Calculated properties

* zinc-blende CdS: PET-OMat-S (machine-learned potential) unit-cell volume 209.2 Å³, number of formula units Z 4, volume per atom 26.15 Å³
* lead cadmium telluride PbCdTe2 (R3m, #160): PET-OMat-S+D3(BJ) (machine-learned potential) cell volume V (hexagonal axes) 451.0 Å³, number of formula units Z 3, volume per atom 37.59 Å³
* Ta-Al compound TaAl5 (P6_322, #182): DFT-PBE unit cell volume (12 atoms) 195.6 Å³
* In8N7P (Cm): DFT-PBE unit-cell volume 549.6 Å³, number of formula units Z 2
* Mn-Fe-Co compound Mn3Fe2Co (P3m1, #156): DFT-r2SCAN cell volume V (24 atoms) 303.4 Å³
* CGeSi2 (Cm, #8): GFN1-xTB (tight binding) conventional cell volume (24 atoms) 387.1 Å³, volume per atom 16.13 Å³
* GeMoSi (P3_212, #153): DFT-r2SCAN volume of the unit cell (Z = 3) 127.3 Å³, volume per atom 14.15 Å³
* LiCaAu2P2 (P-3m1): DFT-r2SCAN unit cell volume (Z = 1) 115.6 Å³
* In4NP2Sb (Pm, #6): DFT-r2SCAN unit cell volume (8 atoms) 199.8 Å³
* BaSrZr2O6 (Fm-3m): PET-MAD-S 1.6 (machine-learned potential) unit cell volume (40 atoms) 581.9 Å³
* lanthanum zinc silicide La3Zn2Si (Cmmm, #65): BEEF-vdW unit cell volume 318.7 Å³, number of formula units Z 2
* GeTe2 (P42/mnm): WC unit cell volume (Z = 2) 178.0 Å³
* fcc Ir: DFT-r2SCAN conventional cell volume (4 atoms) 57.17 Å³
* Zr-Pt-Ga compound ZrPtGa (F-43m, #216): DFT-r2SCAN cell volume V (Z = 4) 239.3 Å³, volume per atom 19.94 Å³
* iron cobalt aluminum carbide FeCo2AlC (P4/mmm, #123): MACE-MPA-0 (machine-learned potential) cell volume V (5 atoms) 52.08 Å³, volume per atom 10.42 Å³
* C10H9F3N2O (P21): r2SCAN+rVV10 unit cell volume 463.5 Å³, number of formula units Z 2